Computed values

When the F-43m GaSb(110)/I-42d CdSnAs2(110) interface is calculated with r2SCAN+rVV10 with HSE06 band edges (remark: not checked against measurements), the valence-band edge of GaSb above that of CdSnAs2 is 0.48 eV and the conduction-band edge of GaSb above that of CdSnAs2 is 0.90 eV. We ran r2SCAN+rVV10 with HSE06 band edges on Fm-3m HoN(100) on P42/mnm MgSb2O6(100) (remark: 4f levels left out) and found that its valence-band edge of HoN above that of MgSb2O6 is 2.32 eV and its conduction-band edge of HoN above that of MgSb2O6 is -0.12 eV. We ran r2SCAN+rVV10 with HSE06 band edges on the Pnma LaLuO3(001)/F-43m SiC(110) interface and found that its valence-band edge of LaLuO3 above that of SiC is -1.88 eV and its conduction-band edge of LaLuO3 above that of SiC is 2.45 eV. We ran r2SCAN+rVV10 with HSE06 band edges on the C2/m AlNbO4(001)/Fm-3m ZrO2(111) interface and found that its valence-band edge of AlNbO4 above that of ZrO2 is -0.29 eV and its conduction-band edge of AlNbO4 above that of ZrO2 is -0.17 eV. We ran r2SCAN+rVV10 with HSE06 band edges on P-3m1 MgI2(0001) on P-3m1 Ge2Sb2Te5(0001) and found that its valence-band edge of MgI2 above that of Ge2Sb2Te5 is -2.19 eV and its conduction-band edge of MgI2 above that of Ge2Sb2Te5 is 1.61 eV. When the R-3m CdCN2(01-12)/R-3c Al2O3(01-12) interface, lattice match 2 is calculated with r2SCAN+rVV10 with HSE06 band edges, the valence-band edge of CdCN2 above that of Al2O3 is 1.30 eV and the conduction-band edge of CdCN2 above that of Al2O3 is -3.30 eV. We ran r2SCAN+rVV10 with HSE06 band edges on the Fm-3m SrCl2(111)/P-3m1 SrMg2Bi2(0001) interface and found that its valence-band edge of SrCl2 above that of SrMg2Bi2 is -4.96 eV and its conduction-band edge of SrCl2 above that of SrMg2Bi2 is 1.12 eV. We ran r2SCAN+rVV10 with HSE06 band edges on the I-4 ZnGa2Se4(100)/P4/mbm RbAlF4(001) interface and found that its valence-band edge of ZnGa2Se4 above that of RbAlF4 is 0.831 eV and its conduction-band edge of ZnGa2Se4 above that of RbAlF4 is -6.40 eV. When the Pnnm OsP2(010)/P42/mnm TiO2(110) interface is calculated with r2SCAN+rVV10 with HSE06 band edges, the valence-band edge of OsP2 above that of TiO2 is 1.85 eV and the conduction-band edge of OsP2 above that of TiO2 is -0.144 eV. When I-4 ZnAl2Se4(100) on F-43m GaAs(100) is calculated with r2SCAN+rVV10 with HSE06 band edges, the valence-band edge of ZnAl2Se4 above that of GaAs is -1.63 eV and the conduction-band edge of ZnAl2Se4 above that of GaAs is 0.297 eV. When the P-3m1 SnS2(0001)/P63mc MgTe(10-10) interface is calculated with r2SCAN+rVV10 with HSE06 band edges, the valence-band edge of SnS2 above that of MgTe is -1.43 eV and the conduction-band edge of SnS2 above that of MgTe is -2.26 eV. We ran r2SCAN+rVV10 with HSE06 band edges on R-3m NaScO2(0001) on P63/mmc WSe2(0001) and found that its valence-band edge of NaScO2 above that of WSe2 is 0.138 eV and its conduction-band edge of NaScO2 above that of WSe2 is 4.51 eV. When the F-43m CuCl(100)/F-43m ZnS(100) interface, lattice match 2 is calculated with r2SCAN+rVV10 with dielectric-dependent hybrid r2SCAN band edges (remark: this method missed its lab check), the valence-band edge of CuCl above that of ZnS is 0.77 eV and the conduction-band edge of CuCl above that of ZnS is -0.15 eV. When the P63/mmc LaSeF(10-10)/Fm-3m CdF2(110) interface is calculated with r2SCAN+rVV10 with HSE06 band edges, the valence-band edge of LaSeF above that of CdF2 is 4.48 eV and the conduction-band edge of LaSeF above that of CdF2 is 1.70 eV. We ran r2SCAN+rVV10 with HSE06 band edges on the Fm-3m CaF2(110)/F-43m ZnTe(110) interface and found that its valence-band edge of CaF2 above that of ZnTe is -4.38 eV and its conduction-band edge of CaF2 above that of ZnTe is 3.08 eV. We ran r2SCAN+rVV10 with HSE06 band edges on the Pnma CuSbS2(001)/P-4m2 Ga2AsP(001) [zincblende (100)] interface and found that its valence-band edge of CuSbS2 above that of Ga2AsP is -0.17 eV and its conduction-band edge of CuSbS2 above that of Ga2AsP is -0.29 eV. When the F-43m ScPtSb(100)/P-3m1 CaMg2Sb2(10-11) interface is calculated with r2SCAN+rVV10 with HSE06 band edges, the valence-band edge of ScPtSb above that of CaMg2Sb2 is 0.71 eV and the conduction-band edge of ScPtSb above that of CaMg2Sb2 is 0.31 eV. We ran r2SCAN+rVV10 with HSE06 band edges on Fd-3m ZnFe2O4(100) on I4/mmm K2UO4(001) and found that its valence-band edge of ZnFe2O4 above that of K2UO4 is -0.398 eV and its conduction-band edge of ZnFe2O4 above that of K2UO4 is -0.794 eV. We ran r2SCAN+rVV10 with HSE06 band edges on the F-43m BP(110)/R-3m RbPrSe2(10-14) interface (remark: 4f levels left out) and found that its valence-band edge of BP above that of RbPrSe2 is 0.97 eV and its conduction-band edge of BP above that of RbPrSe2 is 0.41 eV. We ran r2SCAN+rVV10 with HSE06 band edges on the F-43m CdSe(110)/Cc Cu2SnS3(010) interface and found that its valence-band edge of CdSe above that of Cu2SnS3 is -0.44 eV and its conduction-band edge of CdSe above that of Cu2SnS3 is 0.35 eV. We ran r2SCAN+rVV10 with dielectric-dependent hybrid r2SCAN band edges on the I-42d CuInSe2(110)/I-42d CuGaTe2(110) interface and found that its valence-band edge of CuInSe2 above that of CuGaTe2 is -0.49 eV. We ran r2SCAN+rVV10 with dielectric-dependent hybrid r2SCAN band edges on the I-42d CdSnP2(100)/I-42d ZnSnP2(100) interface, lattice match 2 (remark: not checked against measurements) and found that its valence-band edge of CdSnP2 above that of ZnSnP2 is -0.06 eV and its conduction-band edge of CdSnP2 above that of ZnSnP2 is -0.55 eV. We ran r2SCAN+rVV10 with HSE06 band edges on the Cmce Bi2TeO6(010)/C2221 Y3TaO7(010) interface and found that its valence-band edge of Bi2TeO6 above that of Y3TaO7 is 0.11 eV and its conduction-band edge of Bi2TeO6 above that of Y3TaO7 is -1.99 eV. When the Pnma Ca2Ge(100)/Fd-3m Si(111) interface is calculated with r2SCAN+rVV10 with HSE06 band edges, the valence-band edge of Ca2Ge above that of Si is 0.545 eV and the conduction-band edge of Ca2Ge above that of Si is 0.124 eV.